Calculated properties

Within r²SCAN, a neutral antimony-site vacancy in marcasite-type RuSb2 (at the Sb-rich extreme) is found to have an energy of formation with atoms fixed at their unrelaxed positions of 3.94 eV and a variation of the total magnetic moment of 1 μ_B. Within r²SCAN, a neutral Mg vacancy in SrMg3SiN4 (I41/a) (site 16f at 0.02 0.41 0.56, Mg-rich) is found to have an energy of formation with atoms fixed at their unrelaxed positions of 6.10 eV and a variation of the total magnetic moment of 2 μ_B. Within r²SCAN, a neutral chromium-site vacancy in C40 CrSi2 (at the Cr-rich extreme) is found to have an energy of formation with atoms fixed at their unrelaxed positions of 3.12 eV and a variation of the total magnetic moment of 0.0 μ_B. A neutral Ca vacancy in Ca3Ir4Si4 (I-43m) (Ca-rich) was studied in r²SCAN, where its energy of formation with atoms fixed at their unrelaxed positions equals 3.20 eV and its variation of the total magnetic moment equals 0.0 μ_B. A neutral Nb vacancy in monoclinic NbTe2 (C2/m) (site 4i at 0.36 0 0.71, Nb-rich) was studied in r2SCAN+rVV10, where its energy of formation with atoms fixed at their unrelaxed positions equals 3.57 eV and its variation of the total magnetic moment equals 0.0 μ_B. A neutral tellurium-site vacancy in stannite-type ZnCu2SiTe4 (at the Te-rich extreme) was studied in r2SCAN+rVV10, where its energy of formation with atoms fixed at their unrelaxed positions equals 3.50 eV and its variation of the total magnetic moment equals 0.0 μ_B. Within r²SCAN, a neutral C vacancy in Co3GaC (Pm-3m) (C-rich) is found to have an energy of formation with atoms fixed at their unrelaxed positions of 0.43 eV and a variation of the total magnetic moment of -1.8 μ_B. Within r²SCAN, a neutral oxygen-site vacancy in inverse spinel SnMg2O4 (#74) (8h site at (0, 0.02, 0.24), O-rich conditions) is found to have an energy of formation with atoms fixed at their unrelaxed positions of 5.74 eV and a variation of the total magnetic moment of 0.0 μ_B. A neutral indium-site vacancy in In2Au (#225) (at the In-rich extreme) was studied in r²SCAN, where its energy of formation with atoms fixed at their unrelaxed positions equals 1.21 eV. A neutral lanthanum-site vacancy in Zn2Rh7La3 (#166) (Wyckoff 6c, x = 0, y = 0, z = 0.14, lanthanum-rich) was studied in r²SCAN, where its energy of formation with atoms fixed at their unrelaxed positions equals 4.13 eV and its variation of the total magnetic moment equals 0.0 μ_B. Within r²SCAN, a neutral Nb vacancy in CaNb2O4 (Pbcm) (site 4d at 0.16 0.75 0.25, Nb-rich) is found to have an energy of formation with atoms fixed at their unrelaxed positions of 5.63 eV and a variation of the total magnetic moment of 1 μ_B. Within r²SCAN, a neutral magnesium-site vacancy in ordered CaMg0.5Zn2.5 (#63) (at the Mg-rich extreme) is found to have an energy of formation with atoms fixed at their unrelaxed positions of 0.64 eV. Within r²SCAN, a neutral Hf vacancy in FeB-type HfB (Pnma) (Hf-rich) is found to have an energy of formation with atoms fixed at their unrelaxed positions of 5.31 eV. A neutral silver-site vacancy in Ag2F5 (#2) (Wyckoff position 2i (0.46, 0.78, 0.25), Ag-rich limit) was studied in r²SCAN, where its energy of formation with atoms fixed at their unrelaxed positions equals 5.00 eV and its variation of the total magnetic moment equals 1 μ_B. A neutral tantalum-site vacancy in B-Ta2O5 (at the Ta-rich extreme) was studied in r²SCAN, where its energy of formation with atoms fixed at their unrelaxed positions equals 20.10 eV and its variation of the total magnetic moment equals 1 μ_B. Within r²SCAN, a neutral O vacancy in Gd2Mo3O12 (C2/c) (site 8f at 0.11 0.21 0.41, O-rich) is found to have an energy of formation with atoms fixed at their unrelaxed positions of 4.97 eV and a variation of the total magnetic moment of 0.0 μ_B.